DFT results

At the HSE06 with spin–orbit coupling level, electrons in Cs2Hg3Ge2S8 in P-1 shows a maximum PF/τ at 300 K with a Seebeck coefficient of at least 100 μV/K in magnitude of 2.6 ×10¹⁰ W/(m K² s) and a maximum PF/τ at 600 K with a Seebeck coefficient of at least 100 μV/K in magnitude of 8.4 ×10¹⁰ W/(m K² s).